- ErAlF6 [Imma]: GGA-PBE volume of the unit cell (32 atoms) 616.3 Å³
- Ir2RhCu21 [P2/m]: PET-OMat-S (machine-learned potential) volume of the unit cell 293.0 Å³, number of atoms in the cell 24
- Pb2UO2(PO4)2 [P-1]: HSE volume of the unit cell (Z = 2) 475.8 Å³
- SiBr4 [P21/c]: r2SCAN+D3(BJ) volume of the unit cell (Z = 4) 668.3 Å³
- tetragonal LaC2 [I4/mmm]: r2SCAN-L volume of the unit cell (6 atoms) 101.7 Å³, volume per atom 16.95 Å³
- TeS7 [Cm]: r²SCAN volume of the unit cell (Z = 2) 502.9 Å³
- NaLiNi2O4 [P-1]: GGA-PBEsol volume of the unit cell 73.11 Å³, number of formula units Z 1
- Li2H2OTe [Pm]: LDA volume of the unit cell 74.28 Å³, number of formula units Z 1
- IrPb [Cmcm]: BEEF-vdW volume of the unit cell (Z = 4) 177.2 Å³
- AgMgCl3 [R-3]: r2SCAN+rVV10 volume of the unit cell (hexagonal axes) 655.8 Å³, number of atoms in the cell 30
- TaNi [Pm-3m]: LDA volume of the unit cell 27.34 Å³, number of formula units Z 1
- Fe2Co2PdPtMn2 [R3m]: MACE-MPA-0 (machine-learned potential) volume of the unit cell (hexagonal axes) 318.3 Å³, number of atoms in the cell 24
- Mn2Cu5GeAs2 [I4/mmm]: r2SCAN+rVV10 volume of the unit cell (20 atoms) 273.8 Å³
- W4Mo4C3 [P2/m]: r²SCAN volume of the unit cell (11 atoms) 144.2 Å³
- Ti2FeNi2Sn2 [I-42d]: GGA-PBE volume of the unit cell (28 atoms) 443.0 Å³, volume per atom 15.82 Å³
- Na2CdHfO4 [P2/m]: r²SCAN volume of the unit cell 101.0 Å³, number of formula units Z 1
- In3Al3P2As4 [P3m1]: r²SCAN volume of the unit cell 296.2 Å³, number of formula units Z 1
- AgCu2Al4 [R-3m]: r²SCAN volume of the unit cell (hexagonal axes) 310.1 Å³, number of formula units Z 3
- silicon monoselenide [Cmc2_1]: optB86b-vdW volume of the unit cell (8 atoms) 194.4 Å³
- Rh2BiSb [P-6m2]: r²SCAN volume of the unit cell (4 atoms) 80.32 Å³
- NiCuIn [Amm2]: rVV10 volume of the unit cell 203.7 Å³, number of atoms in the cell 12
- Cd2Sn4Se5Te [P3m1]: GGA-PBEsol volume of the unit cell 310.0 Å³, number of atoms in the cell 12
- Na2SrSnS4 [I-42m]: r²SCAN volume of the unit cell 371.6 Å³, number of atoms in the cell 16
- MgFeTi4O8 [F-43m]: GGA-PBEsol volume of the unit cell (56 atoms) 594.6 Å³, volume per atom 10.62 Å³